Formula & Space group & System & expt. & Method & Result \\
\hline
HfSiGe2O8 & Cmmm, orthorhombic & - & - & DFT-r2SCAN & average volume per atom 9.7 Å3/atom \\
zirconium zinc silicide (Zr2ZnSi) & Amm2, orthorhombic & - & - & DFT-r2SCAN & formation energy -0.69 eV per atom \\
yttrium platinum aluminum silicide (Y3PtAl3Si2) & P-62m, hexagonal & (10-10) surface, slab thickness = 17.8 Å & - & DFT-r2SCAN & surface energy 1.19 J/m^2 \\
wurtzite cadmium selenide & - & uniaxial [1-100] strain of +1.2% & unstrained CdSe (P63mc): hole mass = 0.6 m_e (density-of-states) & mBJ & directionally averaged hole effective mass (harmonic mean) 0.511 m0 \\
Ba2Sc2Bi2As & I4/mmm & - & - & r²SCAN+rVV10 & calculated Eg (with SOC) 0.00 eV \\
barium platinum gallium silicide (BaPt2GaSi) & P4/nmm, tetragonal & - & - & DFT-r2SCAN & first-neighbor distance r(Pt–Si) 2.50 Å; first-neighbor distance r(Pt–Ga) 2.63 Å; first-neighbor distance r(Ba–Pt) 3.34 Å \\
Zn2Si2AsP3 & C2, monoclinic & - & - & DFT-r2SCAN & frequency of the most intense Raman mode 331 cm-1; area percentage of the strongest Raman peak 18; absolute Raman efficiency of the dominant peak 430 ×10⁻⁹ per cm per sr; total Raman scattering efficiency S 2400 ×10⁻⁹ per cm per sr; mean ε∞ 9.84 \\
copper manganese tin selenide (CuMnSnSe4) & Imma, orthorhombic & - & - & r²SCAN + SOC & magnetocrystalline anisotropy constant 0.61 MJ/m³; MAE 0.60 meV per magnetic atom; μ₀H_K 5.3 T; κ (magnetic hardness) 3.01; BH_max limit 17 kJ/m³; spin magnetization 0.29 T \\